rSCAN predicts that InHg$_{2}$LiSe$_{2}$S$_{2}$ (space group P$\bar{4}$) (m/n superlattice, m = 2, n = 2) has a hole mass (harmonic mean over directions) of 0.335 m_e. DFT-PBEsol predicts that zinc(II) sulfide (space group P3m1) ((10$\bar{1}$0) biaxial strain, ε = -2%) has a hole mass (harmonic mean over directions) of 0.384 m_e, an energy relative to the unstrained cell of 7.335 meV/atom and a mean in-plane stress, positive in tension of -2.841 GPa. Experimentally, unstrained ZnS (phase not stated) has a hole mass of 0.59 m_e. HLE17 predicts that HfZrO4 (space group P21) (2 + 2 superlattice) (remark: doubtful) has a hole mass (harmonic mean over directions) of 2.815 m_e. DFT (LDA) predicts that 1T-Sc2CCl2 (space group P-3m1) has a hole mass (harmonic mean over directions) of 0.940 m_e. DFT (r2SCAN) predicts that AlCuS2 (space group R-3m) has a hole mass (harmonic mean over directions) of 0.737 m_e. In experiments on AlCuS2 (I-42d), the hole mass is 1.1 m_e (single crystal, heavy holes, topmost valence band V1, from exciton translation mass 1.0-1.3, exciton reflectivity analysis). DFT (r2SCAN) predicts that Al$_{8}$As$_{5}$Sb$_{3}$ (space group R3m) has a hole mass (harmonic mean over directions) of 0.304 m_e. DFT (r2SCAN) gives Cu$_{3}$AgO$_{2}$ (space group P2) a hole mass (harmonic mean over directions) of 0.480 m_e. TASK predicts that Al$_{2}$B$_{2}$PAs$_{3}$ (space group Cm) has a hole mass (harmonic mean over directions) of 0.305 m_e. DFT-PBEsol gives BAl$_{4}$As$_{5}$ (space group I$\bar{4}$) a hole mass (harmonic mean over directions) of 0.230 m_e, a shear modulus (Hill average) of 47.60 GPa, a Young's modulus (Hill average) of 119.5 GPa, an elastic constant C11 of 134.0 GPa and an elastic constant C12 of 49.13 GPa. DFT (r2SCAN) predicts that sodium cyanide (space group R3m) (remark: doubtful) has a hole mass (harmonic mean over directions) of 5.364 m_e. DFT (r2SCAN) predicts that VNa$_{2}$KO$_{4}$ (space group I$\bar{4}$2m) (remark: doubtful) has a hole mass (harmonic mean over directions) of 3.686 m_e. DFT (r2SCAN) gives K3BAsP (space group Cc) a hole mass (harmonic mean over directions) of 1.117 m_e, a highest zone-centre vibration of the computed cell of 1077 cm⁻¹ and an energy of mixing from K3BP2 and K3BAs2 in the C2/c structure of -0.202 meV/atom. r2SCAN+rVV10+SOC predicts that AlGaPbS$_{4}$ (space group P4/nbm) has a hole mass (harmonic mean over directions) of 0.423 m_e. DFT-PBEsol predicts that Ca$_{2}$AsH (space group P$\bar{3}$m1) (remark: doubtful) has a hole mass (harmonic mean over directions) of 0.818 m_e. r2SCAN+rVV10 predicts that CrPbInF$_{6}$ (space group P3) has a hole mass (harmonic mean over directions) of 2.444 m_e, a shear modulus (Hill average) of 14.30 GPa, a Young's modulus (Hill average) of 36.51 GPa, an elastic constant C11 of 62.85 GPa, an elastic constant C12 of 37.15 GPa and an elastic constant C13 of 13.41 GPa. DFT (r2SCAN) gives VKCl$_{6}$ (space group F$\bar{4}$3m) (remark: doubtful) a hole mass (harmonic mean over directions) of 1.606 m_e. DFT-PBEsol gives AuCaF$_{5}$ (space group P$\bar{1}$) (remark: doubtful) a hole mass (harmonic mean over directions) of 4.673 m_e and a Poisson's ratio (Hill average) of 0.237. DFT (LDA) gives Sr3PtO4 (space group I4/mmm) a hole mass (harmonic mean over directions) of 2.029 m_e. optB88-vdW gives Al$_{2}$Se$_{3}$S$_{2}$ (space group Cm) (uniaxially strained by -1% along [010]) a hole mass (harmonic mean over directions) of 2.103 m_e. HLE16 predicts that Li2MgZrSe4 (space group P2/m) has a hole mass (harmonic mean over directions) of 0.617 m_e. DFT-PBEsol gives Au$_{3}$Rb$_{2}$Cs (space group P4/mmm) (remark: doubtful: the gap is so narrow that the bands may be inverted) a hole mass (harmonic mean over directions) of 0.131 m_e. DFT (r2SCAN) predicts that NiGeO$_{3}$ (space group R3c) (remark: not the ground state) has a hole mass (harmonic mean over directions) of 2.315 m_e and a largest spin moment on one atom of 1.668 μB. DFT-PBEsol gives RuZrLiP (space group F$\bar{4}$3m) a hole mass (harmonic mean over directions) of 0.647 m_e, a shear modulus (Hill average) of 63.83 GPa, a Young's modulus (Hill average) of 169.8 GPa, an elastic constant C11 of 225.5 GPa and an elastic constant C12 of 137.7 GPa. MS2 gives Sn$_{2}$K$_{2}$PSb (space group P3m1) (remark: doubtful: the gap is so narrow that the bands may be inverted) a hole mass (harmonic mean over directions) of 0.176 m_e.